| crystal | symmetry | case | method | remark | result |
|---|---|---|---|---|---|
| Ca$_2$Tl$_6$N | P$\bar{3}$m1 | - | r2SCAN+rVV10 | - | transport spin polarization (negative if minority spins dominate) 0.0 %; rms Fermi velocity 7.76 10⁵ m/s; ρ × λ 24.6 10⁻¹⁶ Ω m²; best-axis ρλ product 16.5 10⁻¹⁶ Ω m²; largest principal plasma frequency 5.15 eV |
| Y2BiP3 | P-6m2 | on the lattice of Y2TlP3 | GGA-PBEsol | doubtful | density of electronic states g(E) within roughly 0.2 eV on either side of the Fermi level 0.129 states/eV per atom |